[DFT-r2SCAN] La2NBrCl2 in C2/c: magnetic moment per formula unit = 0.00 μB
[DFT-PBEsol] Co13Ni10B6 in Fm-3m: magnetic moment per formula unit = 17.72 μB
[DFT-r2SCAN] Rb2IrAs2 in Amm2: magnetic moment per formula unit = 0.00 μB
[r²SCAN+rVV10] Rb2ThI6 in Fm-3m: magnetic moment per formula unit = 0.00 μB
[DFT-r2SCAN] Mg3H4O in P3m1: magnetic moment per formula unit = 0.00 μB
[r²SCAN+rVV10] GaRuO4 in I41md: magnetic moment per formula unit = 0.00 μB
[PW91] Mn3Co6Ga2Si in I4/mmm (remark: another spin order may be lower): magnetic moment per formula unit = 13.04 μB
[r²SCAN+rVV10] RbHSe·H2O in Cmc21: magnetic moment per formula unit = 0.00 μB
[r²SCAN+rVV10] Cd8Zn23MnTe32 in P-42m (remark: the magnetic order is undecided): magnetic moment per formula unit = 5.00 μB
[r²SCAN+U] Ta2W2O11 in C2: magnetic moment per formula unit = 0.00 μB
[DFT-r2SCAN] FeAgZn4 in P4/mmm: magnetic moment per formula unit = 2.75 μB
[r²SCAN+rVV10] Tl2HgSnTe4 in I-42m: magnetic moment per formula unit = 0.00 μB
[DFT-r2SCAN] MgMn4Sn6 in I-42m: magnetic moment per formula unit = 0.00 μB
[DFT-r2SCAN] LiRuO2F2 in P-421m: magnetic moment per formula unit = 0.00 μB
[r²SCAN+U] K2NaMoF6 in Fm-3m: magnetic moment per formula unit = 3.0 μB
[DFT-r2SCAN] HfWB2 in Amm2: magnetic moment per formula unit = 0.00 μB
[PBE+U] Li3V3ZnO8 in C2/m (remark: another spin order may be lower): magnetic moment per formula unit = 2.00 μB
[DFT-r2SCAN] ScAlF6 in R-3: magnetic moment per formula unit = 0.00 μB
[LDA+U] Ba2GaFe3O8 in P3 (remark: not the ground state): magnetic moment per formula unit = 15.00 μB
[DFT-r2SCAN] KFe2Se3 in Cmcm: magnetic moment per formula unit = 0.00 μB
[DFT-r2SCAN] FeW3 in Fm-3m (remark: another spin order may be lower): magnetic moment per formula unit = 2.15 μB
[DFT-HSE06] K2Li2MoO4 in C2/m (remark: another spin order may be lower): magnetic moment per formula unit = 2.00 μB
[DFT-r2SCAN] Ni3Pd4Cu in C2/m: magnetic moment per formula unit = 3.98 μB
[DFT-HSE06] In3Ga5O12 in Ia-3d: magnetic moment per formula unit = 0.00 μB